First-principles data

Calculations on Mg$_{4}$Rh$_{7}$P$_{6}$ in Im$\bar{3}$m, no. 229 with r2SCAN meta-GGA yield an interband part of Im ε(ω) at a photon energy of 0.5 eV of 25, an interband part of Im ε(ω) at a photon energy of 0.75 eV of 22, an interband part of Im ε(ω) at a photon energy of 1 eV of 26, an interband part of Im ε(ω) at a photon energy of 1.25 eV of 17, an interband part of Im ε(ω) at a photon energy of 1.5 eV of 21 and an interband part of Im ε(ω) at a photon energy of 2 eV of 31.

Calculations on Pd5BiSb in P4/mmm with r2SCAN meta-GGA yield an interband part of Im ε(ω) at a photon energy of 3 eV of 11 and an interband part of Im ε(ω) at a photon energy of 5 eV of 6.1.

Calculations on TiRuAl in Cmcm with r2SCAN meta-GGA yield an interband part of Im ε(ω) at a photon energy of 0.5 eV of 27, an interband part of Im ε(ω) at a photon energy of 0.75 eV of 25, an interband part of Im ε(ω) at a photon energy of 1 eV of 20, an interband part of Im ε(ω) at a photon energy of 1.25 eV of 22, an interband part of Im ε(ω) at a photon energy of 1.5 eV of 24 and an interband part of Im ε(ω) at a photon energy of 2 eV of 20.

With r2SCAN meta-GGA, we obtain for MoGa$_{2}$ in Cmcm, no. 63 an interband part of Im ε(ω) at a photon energy of 0.5 eV of 13, an interband part of Im ε(ω) at a photon energy of 0.75 eV of 16, an interband part of Im ε(ω) at a photon energy of 1 eV of 19, an interband part of Im ε(ω) at a photon energy of 1.25 eV of 16, an interband part of Im ε(ω) at a photon energy of 1.5 eV of 14 and an interband part of Im ε(ω) at a photon energy of 2 eV of 13.

With r2SCAN meta-GGA, we obtain for Sc4Ni2RhCu in R-3m an interband part of Im ε(ω) at a photon energy of 3 eV of 7.9 and an interband part of Im ε(ω) at a photon energy of 5 eV of 9.5.

Calculations on ZrTe$_{4}$ in P4/mcc, no. 124 with r²SCAN+rVV10 yield an interband part of Im ε(ω) at a photon energy of 0.5 eV of 8.2, an interband part of Im ε(ω) at a photon energy of 0.75 eV of 7.1, an interband part of Im ε(ω) at a photon energy of 1 eV of 9.1, an interband part of Im ε(ω) at a photon energy of 1.25 eV of 17, an interband part of Im ε(ω) at a photon energy of 1.5 eV of 14 and an interband part of Im ε(ω) at a photon energy of 2 eV of 12.

Calculations on Ni$_{5}$GaP in P4/mmm, no. 123 with r2SCAN meta-GGA yield an interband part of Im ε(ω) at a photon energy of 0.5 eV of 26, an interband part of Im ε(ω) at a photon energy of 0.75 eV of 49, an interband part of Im ε(ω) at a photon energy of 1 eV of 93, an interband part of Im ε(ω) at a photon energy of 1.25 eV of 55, an interband part of Im ε(ω) at a photon energy of 1.5 eV of 41 and an interband part of Im ε(ω) at a photon energy of 2 eV of 20.

With r2SCAN meta-GGA, we obtain for La$_{8}$CoNiRh$_{2}$ in Cmmm, no. 65 an interband part of Im ε(ω) at a photon energy of 3 eV of 13 and an interband part of Im ε(ω) at a photon energy of 5 eV of 5.5.

Calculations on Sc$_{2}$MgCrC in P4/mmm, no. 123 with r2SCAN meta-GGA yield an interband part of Im ε(ω) at a photon energy of 0.5 eV of 11, an interband part of Im ε(ω) at a photon energy of 0.75 eV of 27, an interband part of Im ε(ω) at a photon energy of 1 eV of 24, an interband part of Im ε(ω) at a photon energy of 1.25 eV of 23, an interband part of Im ε(ω) at a photon energy of 1.5 eV of 18 and an interband part of Im ε(ω) at a photon energy of 2 eV of 18.

Calculations on AgSn$_{2}$SeS$_{3}$ in R$\bar{3}$m, no. 166 with r²SCAN+rVV10 yield an interband part of Im ε(ω) at a photon energy of 0.5 eV of 4.7, an interband part of Im ε(ω) at a photon energy of 0.75 eV of 0.59, an interband part of Im ε(ω) at a photon energy of 1 eV of 0.00, an interband part of Im ε(ω) at a photon energy of 1.25 eV of 0.00, an interband part of Im ε(ω) at a photon energy of 1.5 eV of 0.09 and an interband part of Im ε(ω) at a photon energy of 2 eV of 4.0.

Calculations on Pd$_{5}$CuZn$_{4}$ in P4/mmm, no. 123 with r2SCAN meta-GGA yield an interband part of Im ε(ω) at a photon energy of 3 eV of 8.6 and an interband part of Im ε(ω) at a photon energy of 5 eV of 6.2.

Calculations on Sc$_{4}$TiRu$_{5}$ in P4/mmm, no. 123 with r2SCAN meta-GGA yield an interband part of Im ε(ω) at a photon energy of 0.5 eV of 38, an interband part of Im ε(ω) at a photon energy of 0.75 eV of 16, an interband part of Im ε(ω) at a photon energy of 1 eV of 5.5, an interband part of Im ε(ω) at a photon energy of 1.25 eV of 3.3, an interband part of Im ε(ω) at a photon energy of 1.5 eV of 6.7 and an interband part of Im ε(ω) at a photon energy of 2 eV of 14.